First-principles data

According to PET-MAD-S 1.6 (machine-learned potential), tetragonal Na2CdSnS4 (I-4) has a unit-cell volume (16 atoms) of 426.2 Å³ and a volume per atom of 26.64 Å³.

At the GGA-PBEsol level, Ti2CSi (R-3m) shows a unit-cell volume (hexagonal axes, 12 atoms) of 153.2 Å³ and a volume per atom of 12.76 Å³.